formula & symmetry & system & theory & remark & result \\
\hline
NaCl3 & Pnma & - & r2SCAN & - & calculated E_gap 2.93 eV \\
KSmSe2 & R-3m & - & r²SCAN+rVV10 & - & elastic modulus c11 83.7 GPa; elastic modulus c12 22.0 GPa; elastic modulus c13 23.6 GPa; elastic modulus c33 62.0 GPa; elastic modulus c44 27.4 GPa; elastic modulus c14 10.3 GPa \\
Ba₂MgAg₆In & C2/m, monoclinic & - & r2SCAN & - & colour parameter L* 87; CIELAB a* -2; CIELAB b* 6; chroma in the CIE L*a*b* colour space 6 \\
LaAuAs & P6₃/mmc, hexagonal & - & r2SCAN & - & ε_2 at 0.5 eV excluding the intraband (Drude) term 17; ε_2 at 0.75 eV excluding the intraband (Drude) term 14; ε_2 at 1 eV excluding the intraband (Drude) term 16; ε_2 at 1.25 eV excluding the intraband (Drude) term 20; ε_2 at 1.5 eV excluding the intraband (Drude) term 24; ε_2 at 2 eV excluding the intraband (Drude) term 13 \\
SnO(SO₄) & P4₁22, tetragonal & - & HSE06 & - & calculated E_g (direct) 4.02 eV; calculated band gap in the presence of spin-orbit coupling 4.03 eV; ρ_calc 4.27 g cm⁻³; formation energy ΔE_cp relative to the most competing phases 53 meV atom⁻¹ \\
Y₃Si₅(0001)/Si(111) interface with N substituted for Si & - & 2D concentration of 0.65×10¹⁴ atoms per cm² & r2SCAN & another sort of site lies lower; an idealized interface; this method failed its lab check & E_seg (from bulk Si) -1.94 eV; E_seg (relative to bulk Y₃Si₅) -0.99 eV; electron Schottky barrier height shift, doped minus undoped -0.01 eV \\
Li3VO4·6H2O & R3 & - & r2SCAN & - & static ε_r 5.9 \\
LuHBrI & P-3m1 & P-3m1 order with 15% unlike pairs & optPBE-vdW & - & calculated E_gap 2.94 eV \\
Na₂PbNpF₈ & Pmmm, orthorhombic & - & r2SCAN & - & energy above hull (E_hull) 26 meV atom⁻¹; cohesive energy (E_coh) 4.68 eV per atom; ρ_calc 5.98 g cm⁻³; heat of formation with spin-orbit effects included -3.284 eV per atom \\
SmMoO₄F & P2₁/c, monoclinic & temperature: 300 K & r2SCAN & - & frequency ω at which the normalized cumulative κ_L of 100 nm grains reaches 50% 53 cm-1; frequency ω at which the normalized cumulative κ_L of 100 nm grains reaches 90% 362 cm-1 \\
Sr12Zn2Co6O25 & C2/m & - & r²SCAN+U shifted to the HSE06 gap & - & long-wavelength index of refraction 2.53; ε_inf 6.38; Δn(λ → ∞) 0.476; Δn at 589 nm 0.912; photon energy at which the direct absorption coefficient reaches 1 μm⁻¹ 1.94 eV; calculated absorption onset relative to the band gap 0.52 eV \\
ScF₃ (scandium(III) fluoride) & Pm3̄m, cubic & vacant F site (VF), defect formation energy minimized over growth conditions & r²SCAN with HSE06 band edges & - & charge-state +1 formation energy (E_F at the VB maximum) -5.84 eV; charge-state 0 formation energy (E_F at the VB maximum) 1.15 eV; charge-state -1 formation energy (E_F at the VB maximum) 9.37 eV \\
Li₃PdPu₂Se₆ & C2/m, monoclinic & - & r2SCAN & - & PDOS(E_F) of palladium 4d orbitals per eV per atom of Pd 0.27; PDOS(E_F) of plutonium 6d orbitals per eV per atom of Pu 0.030; PDOS(E_F) of plutonium 5f orbitals per eV per atom of Pu 0.23; PDOS(E_F) of selenium 4p orbitals per eV per atom of Se 0.11 \\
amorphous Si₂₀.₇Al₁₆.₃O₅₇.₃N₅.₇ & - & - & r²SCAN+rVV10 & a learned potential made the glass & density d 2.65 g cm⁻³ \\
Mg4Zn3O7 & R-3m & -2% biaxial strain in the (0001) plane & PBEsol & - & atomic volume 9.2 Å3/atom \\
Er₅Si₃/H-terminated diamond(110) interface & - & - & r2SCAN & - & interfacial energy 0.53 J m⁻² \\
IrCuAl₂ & P6̄m2, hexagonal & - & SOGGA11 & - & N(E) within ~0.2 eV of E_F 0.565 states/eV per atom; ⟨v_F⟩ 4.735 10⁵ m/s; Drude ħω_p (rms average over x, y and z) 6.354 eV; ab-plane unscreened plasma frequency 5.484 eV; Drude plasma frequency for light polarized along c 7.808 eV; orientation-averaged ρλ product 8.323 10⁻¹⁶ Ω m² \\
CoSO₄ (cobaltous sulfate) & P3₁21, trigonal & - & r²SCAN+U & - & modulus of the sulfur nuclear quadrupole coupling e²Qq/h 0.457 MHz; highest S NQR frequency 0.243 MHz \\
karrooite (magnesium dititanate) & - & (001) facet, terminated by O over TiO and, on the other side, terminated by MgO over O & r2SCAN & - & mean E_surf 1.05 J m⁻²; unoccupied surface-state position below the conduction band edge 0.23 eV; average tensile surface stress (τ_11 + τ_22)/2 -0.2 N/m \\
FeSn₂F₆ & P1̄, triclinic & - & r²SCAN+U+rVV10 & - & critical temperature for antiferromagnetic order 2.3 K; molecular-field ordering temperature 3.6 K; Weiss temperature θ_W -4.3 K; magnon band width 0.51 meV; spin-wave velocity v_sw (maximum) 0.26 km/s; spin-wave velocity along the slowest direction 0.10 km/s \\
zinc blende indium monophosphide & F4̄3m, cubic & vacancy-Se pair (VIn–SeP) & r2SCAN & Se_P–v_In(+1) can rearrange into a lower defect; Se_P–v_In can rearrange into a lower defect; v_In(0) can rearrange into a lower defect; the host may rearrange around v_In(0); v_In can rearrange into a lower defect & pair binding energy for (Se_P-Va_In)⁺¹ from Se_P⁺¹ + Va_In⁰ (energy cost of separating the pair) 0.49 eV \\
Zr₃Rh₂PdAl₃ & P31m, trigonal & substitutional Co on the Rh site (CoRh), substitution level 1/6 & r²SCAN+SOC & - & N(E) within ~0.4 eV of E_F 0.467 states/eV per atom \\
MgZnMo₂N₄ & R3m, rhombohedral & - & r2SCAN & - & atomic volume 10.1 Å3/atom \\
BaSm₂Ti₄O₁₂ & Pm, monoclinic & - & HSE06+D3 & - & formation enthalpy -3.43 eV per atom \\